Formula & Symmetry & Theory & Remark & Result \\
\hline
AgAu$_2$Y$_3$ & P4/mmm, No. 123 & r²SCAN & - & cell volume V (Z = 1) 139.7 Å³ \\
Al$_5$Pt$_2$Ni$_2$Si$_3$ & Fmm2, No. 42 & r²SCAN & - & cell volume V (Z = 4) 729.2 Å³; volume per atom 15.19 Å³ \\
Al$_3$P$_2$As & I$\bar{4}$m2, No. 119 & PET-OMat-S (machine-learned potential) & - & cell volume V 260.7 Å³; number of atoms in the cell 12 \\
Hf3ZrO8 & P-42m & GGA-PBE & - & cell volume V 137.2 Å³; number of formula units Z 1 \\
rutile palladium difluoride & P4$_2$/mnm, No. 136 & CHGNet 0.3.0 (machine-learned potential) & doubtful: it relaxed to a cell whose proportions differ from the given one's by over 8% & cell volume V (6 atoms) 83.07 Å³ \\
Co$_5$PtPd$_2$ & Cmmm, No. 65 & r²SCAN & - & cell volume V (Z = 2) 203.5 Å³ \\
NaSi5Ge & Cmc21 & MACE-MPA-0 (machine-learned potential) & doubtful: it relaxed to a cell whose proportions differ from the given one's by over 8% & cell volume V 554.5 Å³; number of formula units Z 4; volume per atom 19.80 Å³ \\
trizirconium tetranitride & C2/m, No. 12 & MACE-MPA-0 (machine-learned potential) & - & cell volume V (14 atoms) 192.5 Å³; volume per atom 13.75 Å³ \\
scheelite-type BaMoO4 & I41/a & LAK & - & cell volume V 409.0 Å³; number of formula units Z 4 \\
Y2GaAs & Cmcm & GGA-PBEsol & - & cell volume V 378.9 Å³; number of atoms in the cell 16 \\
LaBiO4 & P21/c & r²SCAN & - & cell volume V (Z = 4) 358.3 Å³ \\
Pb$_3$Si$_5$ & P3m1, No. 156 & GGA-PBEsol & - & cell volume V 207.2 Å³; number of formula units Z 1; volume per atom 25.90 Å³ \\
PdNa$_2$Cl$_5$ & C2/m, No. 12 & r2SCAN+rVV10 & - & cell volume V (16 atoms) 397.4 Å³ \\
AgCuBa$_2$ & R3m, No. 160 & HSE & - & cell volume V (hexagonal axes, 12 atoms) 483.3 Å³; volume per atom 40.28 Å³ \\
Nb$_2$TaP$_3$ & I4$_1$md, No. 109 & HSE & - & cell volume V 375.2 Å³; number of formula units Z 4 \\
Ga$_3$In$_2$Sb$_5$ & R3m, No. 160 & GGA-PBEsol & - & cell volume V (hexagonal axes) 925.7 Å³; number of atoms in the cell 30 \\
Nb$_4$TiZrN$_6$ & C2, No. 5 & PET-OMat-S (machine-learned potential) & - & cell volume V 264.0 Å³; number of formula units Z 2 \\
Pd2GaAl2 & P-3m1 & TM & - & cell volume V (Z = 1) 79.23 Å³ \\
Tb2Ir2Al & Immm & r²SCAN & - & cell volume V (Z = 2) 201.8 Å³ \\
WTiGe$_2$Si$_2$ & C2, No. 5 & r2SCAN+rVV10+SOC & - & cell volume V 174.0 Å³; number of atoms in the cell 12 \\
InCaNaF$_6$ & P3, No. 143 & HSE & - & cell volume V 106.0 Å³; number of formula units Z 1 \\
In3AlN4 & Pm & DFT-LDA & - & cell volume V 110.9 Å³; number of formula units Z 1; volume per atom 13.87 Å³ \\
NbGeSb & P4/nmm, No. 129 & GGA-PBEsol & - & cell volume V (Z = 2) 112.1 Å³ \\
Pt$_7$Ni & P$\bar{4}$3m, No. 215 & r²SCAN & - & cell volume V 475.5 Å³; number of atoms in the cell 32 \\
InSc$_5$Ga$_2$N$_8$ & P1, No. 1 & PET-MAD-S 1.6+D3(BJ) (machine-learned potential) & - & cell volume V 207.3 Å³; number of atoms in the cell 16; volume per atom 12.96 Å³ \\
CuAu$_2$La$_2$ & C2/m, No. 12 & HSE & - & cell volume V (Z = 4) 499.2 Å³ \\
Ge4As7N & R3 & vdW-DF2 & - & cell volume V (hexagonal axes, Z = 3) 866.5 Å³ \\
SrTa2O6 & Pnma & PBE0 & - & cell volume V (36 atoms) 474.5 Å³ \\
SnRu$_5$Nb$_2$B$_2$ & P4/mbm, No. 127 & r²SCAN & - & cell volume V (20 atoms) 267.4 Å³; volume per atom 13.37 Å³ \\
Ni$_9$Mn$_2$Nb & P4/mmm, No. 123 & r²SCAN & - & cell volume V 138.2 Å³; number of formula units Z 1 \\
B3 aluminium antimonide & - & r2SCAN+rVV10 & - & cell volume V (Z = 4) 233.6 Å³ \\
chalcopyrite LISe & - & r2SCAN+rVV10 & - & cell volume V (Z = 4) 413.4 Å³ \\